[GGA-PBEsol] Ni2SiO4 spinel: volume of the unit cell (Z = 8) = 516.1 Å³, volume per atom = 9.217 Å³
[GGA-PBEsol] Fr2Na3Br5 (C2/m): volume of the unit cell (Z = 2) = 701.7 Å³
[MACE-MPA-0 (machine-learned potential)] beta-LiGaO2: unit cell volume = 180.3 Å³, number of atoms in the cell = 16
[HSE06] RhCu3Al4 (P4/mmm, No. 123): unit-cell volume = 105.9 Å³, number of atoms in the cell = 8